DFT results

Formula	Space group	Case	Method	Result
V5Ni	Cmmm	external pressure of 1.5 GPa	GGA-PBEsol	lowest Γ-point phonon frequency excluding acoustic modes (imaginary reported as negative) 146.6 cm-1
In2AlN3	P-3m1	+2.4% equibiaxial strain in (0001)	r²SCAN	lowest Γ-point phonon frequency excluding acoustic modes (imaginary reported as negative) 111.1 cm-1
MgZn2As2	P-3m1	-	r²SCAN	lowest Γ-point phonon frequency excluding acoustic modes (imaginary reported as negative) 75.03 cm-1; lattice thermal conductivity parallel to c (300 K) 2.034 W/(m·K)
CaF2-type CoSi2	-	-	HSE03	lowest Γ-point phonon frequency excluding acoustic modes (imaginary reported as negative) 339.1 cm-1
Na2TlInBr4	P2/m	uniaxially strained by +1.5% along [100]	HSE	lowest Γ-point phonon frequency excluding acoustic modes (imaginary reported as negative) 29.76 cm-1
AsNO	Cc	-	PET-MAD-S 1.6 (machine-learned potential)	lowest Γ-point phonon frequency excluding acoustic modes (imaginary reported as negative) 181.3 cm-1
PbBr2	P3m1	-	r2SCAN+rVV10	lowest Γ-point phonon frequency excluding acoustic modes (imaginary reported as negative) 15.59 cm-1
HfTa2TiN2	Pm	-	SevenNet-l3i5 (machine-learned potential)	lowest Γ-point phonon frequency excluding acoustic modes (imaginary reported as negative) 79.24 cm-1
Ag7Cu	Pmmm	-	EAM (force field)	lowest Γ-point phonon frequency excluding acoustic modes (imaginary reported as negative) 61.34 cm-1
InGaF6	R-3	-	r²SCAN	lowest Γ-point phonon frequency excluding acoustic modes (imaginary reported as negative) 134.4 cm-1; average high-frequency dielectric constant 2.240; orientationally averaged refractive index in the long-wavelength limit 1.497; ne − no 0.012
FrCs3Cl4	Cmmm	-	GGA-PBEsol	lowest Γ-point phonon frequency excluding acoustic modes (imaginary reported as negative) 27.24 cm-1; average high-frequency dielectric constant 2.531; orientationally averaged refractive index in the long-wavelength limit 1.591
InGa2AlP4	I-42m	-	r²SCAN	lowest Γ-point phonon frequency excluding acoustic modes (imaginary reported as negative) 94.67 cm-1
SrHOI	P6_3mc	external pressure of 6 GPa	r²SCAN	lowest Γ-point phonon frequency excluding acoustic modes (imaginary reported as negative) 38.72 cm-1; average high-frequency dielectric constant 3.522; orientationally averaged refractive index in the long-wavelength limit 1.877; ne − no -0.016
Cu3TaS3Te	R3m	-	DFT-LDA	lowest Γ-point phonon frequency excluding acoustic modes (imaginary reported as negative) 83.01 cm-1
Mg2MnI6	C2/m	-	rVV10	lowest Γ-point phonon frequency excluding acoustic modes (imaginary reported as negative) 43.34 cm-1
MgYIr2Ga2	P-3m1	under biaxial strain of +2% in the (0001) plane, other dimensions fixed	MACE-MPA-0 (machine-learned potential)	lowest Γ-point phonon frequency excluding acoustic modes (imaginary reported as negative) 53.75 cm-1